Simulation summary

r2SCAN+rVV10 with HSE06 band edges gives F on S's site in Cu2MgSiTe3S (Cm) (in the growth that favours it most) a defect formation energy with E_F halfway between the VBM and CBM of 2.13 eV.
r2SCAN+rVV10 with HSE06 band edges predicts that Sb_i in ordered AlSb0.5As0.5 (P-4m2) (under the most favorable growth conditions for the defect) has a defect formation energy with E_F halfway between the VBM and CBM of 3.40 eV.
r2SCAN with HSE06 band edges predicts that interstitial Al in YAlO3 (Pnma) (in the growth that favours it most) (remark: further charges may be stable) has a defect formation energy with E_F halfway between the VBM and CBM of 5.04 eV.
r2SCAN with HSE06 band edges gives Ag_Ga in AgGaGeS4 (AGGS) (I-4) (under the most favorable growth conditions for the defect) a defect formation energy with E_F halfway between the VBM and CBM of 1.09 eV.
r2SCAN+rVV10 with HSE06 band edges gives Li_Zn in ordered Cd0.5Zn0.5Te (P3m1) (under the most favorable growth conditions for the defect) a defect formation energy with E_F halfway between the VBM and CBM of -0.17 eV.
r2SCAN with HSE06 band edges gives Y_Sr in matlockite-type strontium fluorochloride (P4/nmm) (under the most favorable growth conditions for the defect) (remark: further charges may be stable) a defect formation energy with E_F halfway between the VBM and CBM of -1.48 eV.
r2SCAN with HSE06 band edges gives Si_Ga in Sr6Y2Ga4O15 (C2) (4c site (0.01, 0.51, 0.23), most favorable growth conditions for this defect) (remark: further charges may be stable) a defect formation energy with E_F halfway between the VBM and CBM of -0.56 eV.
r2SCAN with HSE06 band edges gives O on F's site in BaGeF6 (R-3m) (in the growth that favours it most) a defect formation energy with E_F halfway between the VBM and CBM of 1.83 eV.
r2SCAN with HSE06 band edges predicts that H_i in KNb3O8 (potassium triniobate) (Cmcm) (under the most favorable growth conditions for the defect) (remark: further charges may be stable) has a defect formation energy with E_F halfway between the VBM and CBM of -0.64 eV.
r2SCAN with HSE06 band edges predicts that v_Ti in karrooite (magnesium dititanate) (Cmcm) (under the most favorable growth conditions for the defect) (remark: further charges may be stable) has a defect formation energy with E_F halfway between the VBM and CBM of 5.24 eV.
r2SCAN with HSE06 band edges gives Li on Ca's site in K2Ca6Si4O15 (P2/c) (site 2e at 0 0.7 0.25, in the growth that favours it most) (remark: further charges may be stable) a defect formation energy with E_F halfway between the VBM and CBM of -0.54 eV.
r2SCAN with HSE06 band edges predicts that v_O in Bi2O3 (bismuth oxide) (P2_1/c) (4e site at (0.22, 0.56, 0.57), most favorable growth conditions for the defect) has a defect formation energy with E_F halfway between the VBM and CBM of 0.55 eV.
r2SCAN with HSE06 band edges gives v_S in Cu2CdGeSe2S2 (C2) (under the most favorable growth conditions for the defect) (remark: further charges may be stable) a defect formation energy with E_F halfway between the VBM and CBM of 1.34 eV.
r2SCAN with HSE06 band edges predicts that Mg_Cu in ordered CuInSe0.5S1.5 (C2) (under the most favorable growth conditions for the defect) has a defect formation energy with E_F halfway between the VBM and CBM of 0.20 eV.
r2SCAN with HSE06 band edges predicts that S_O in Cu2O (cuprous oxide) (Pn-3m) (under the most favorable growth conditions for the defect) has a defect formation energy with E_F halfway between the VBM and CBM of 0.99 eV.
r2SCAN with HSE06 band edges gives Cl on S's site in Ca2P2S6 (P21/c) (site 4e at 0.08 0.19 0.93, in the growth that favours it most) (remark: further charges may be stable) a defect formation energy with E_F halfway between the VBM and CBM of 1.42 eV.
r2SCAN with HSE06 band edges predicts that v_Se in Al2Se3 (aluminum selenide) (Cc) (4a site (0.36, 0.41, 0.12), most favorable growth conditions for the defect) (remark: further charges may be stable) has a defect formation energy with E_F halfway between the VBM and CBM of 1.47 eV.
r2SCAN with HSE06 band edges predicts that Cr_Zn in La3ZnAlS7 (P6_3) (under the most favorable growth conditions for the defect) (remark: further charges may be stable) has a defect formation energy with E_F halfway between the VBM and CBM of 0.07 eV.
r2SCAN+rVV10 with HSE06 band edges gives Sb vacancy in wurtzite AlSb (P63mc) (in the growth that favours it most) (remark: further charges may be stable) a defect formation energy with E_F halfway between the VBM and CBM of 3.19 eV.
r2SCAN with HSE06 band edges predicts that Sr_Ag in kesterite-type Ag2ZnGeSe4 (2c site (0, 0.5, 0.25), most favorable growth conditions for this defect) has a defect formation energy with E_F halfway between the VBM and CBM of 0.90 eV.
r2SCAN+rVV10 with HSE06 band edges predicts that S on Te's site in CdZn4Te4S (Imm2) (site 4d at 0 0.1 0.3, in the growth that favours it most) has a defect formation energy with E_F halfway between the VBM and CBM of 0.36 eV.
r2SCAN+rVV10 with HSE06 band edges predicts that Mg on Ga's site in Ag2Ga2Te3Se (C2) (in the growth that favours it most) has a defect formation energy with E_F halfway between the VBM and CBM of 0.62 eV.
r2SCAN with HSE06 band edges gives v_O in rhombohedral lanthanum oxyfluoride (R-3m) (under the most favorable growth conditions for the defect) (remark: further charges may be stable) a defect formation energy with E_F halfway between the VBM and CBM of -1.42 eV.
r2SCAN with HSE06 band edges predicts that Al_C in LiCa2C3H (P4/mbm) (4g site at (0.36, 0.86, 0), under growth conditions most favorable to the defect) has a defect formation energy with E_F halfway between the VBM and CBM of 3.54 eV.
r2SCAN with HSE06 band edges gives Zn_S in Zn2OS (I-42d) (under the most favorable growth conditions for the defect) a defect formation energy with E_F halfway between the VBM and CBM of 1.30 eV.
r2SCAN with HSE06 band edges gives Sc vacancy in half-Heusler ScNiSb (F-43m) (in the growth that favours it most) (remark: further charges may be stable) a defect formation energy with E_F halfway between the VBM and CBM of 1.35 eV.
r2SCAN+rVV10 with HSE06 band edges gives F_O in C20H14O2 (P-1) (host decomposition products as atomic reservoirs) (remark: further charges may be stable) a defect formation energy with E_F halfway between the VBM and CBM of 0.86 eV.
r2SCAN with HSE06 band edges gives H_i in Sr2NbN3 (C2/c) (under the most favorable growth conditions for the defect) a defect formation energy with E_F halfway between the VBM and CBM of 0.53 eV.
r2SCAN with HSE06 band edges gives Be_B in Cu2AlBS4 (I-4) (under the most favorable growth conditions for the defect) (remark: further charges may be stable) a defect formation energy with E_F halfway between the VBM and CBM of -0.29 eV.
r2SCAN+rVV10 with HSE06 band edges gives H_i in CuAlBr4 (copper(I) tetrabromoaluminate) (P-42c) (under the most favorable growth conditions for the defect) a defect formation energy with E_F halfway between the VBM and CBM of 1.90 eV.
r2SCAN with HSE06 band edges gives H_i in PtSiSb (Pbca) (under the most favorable growth conditions for the defect) a defect formation energy with E_F halfway between the VBM and CBM of 1.65 eV.
r2SCAN with HSE06 band edges predicts that interstitial Ru in alpha-Al2O3 (R-3c) (in the growth that favours it most) (remark: further charges may be stable) has a defect formation energy with E_F halfway between the VBM and CBM of 8.23 eV.